Crystal  Symmetry  Case  Theory  Remark  Result
Ni2Co2GeSi3(110) slab  Fmm2, no. 42  6.6 Å thin film  r²SCAN  doubtful: it includes the strain energy of another functional's geometry  E_surf 1.23 J m⁻²
C4H12Cu3N20  P-1, no. 2  -  r²SCAN+rVV10  -  shortest N–H distance 1.02 angstrom; shortest C–H distance 1.09 angstrom; nearest-neighbour N–N distance 1.14 angstrom; shortest C–N distance 1.47 angstrom; shortest Cu–N distance 1.93 angstrom
Ti3InSe6  P-3m1, no. 164  -  r²SCAN+rVV10  -  EFG tensor eigenvalue Vzz for In 8.18 ×10²¹ V/m²; asymmetry parameter η of the In EFG tensor 0.00; magnitude of CQ(In) 153 MHz; highest zero-field quadrupole resonance frequency of the In nuclei 25.5 MHz
MgBa5  P4/mmm, no. 123  -  GGA-PBEsol  doubtful  intrinsic resistivity at 300 K 130.1 μΩ·cm
CeCaNa2Se4  P2/m, no. 10  -  r²SCAN+rVV10  -  electron effective mass along the b axis 12 m0
RuNi2Ta  I4/mmm, no. 139  -  r²SCAN  -  magnitude of CQ(Ni) 11.7 MHz; highest zero-field quadrupole resonance frequency of the Ni nuclei 5.85 MHz; EFG tensor eigenvalue Vzz for Ru -12.7 ×10²¹ V/m²; asymmetry parameter η of the Ru EFG tensor 0.00; magnitude of CQ(Ru) 141 MHz; highest zero-field quadrupole resonance frequency of the Ru nuclei 42.3 MHz
a-ZrSiO (atomic ratio Zr:Si:O = 16.7:16.7:66.7)  -  Ag at an interstitial site, average over sites  HSE  this method missed its lab check; a learned potential made the glass; only 1 of 6 sites gave a value  vertical charge transition level above the VBM, charge +1 to 0 5.60 eV; Ec − E_vert(+1→0) 0.07 eV
Rh6MgSiAs3  P-6m2, no. 187  -  r²SCAN  -  mean atomic volume 14.8 Å3/atom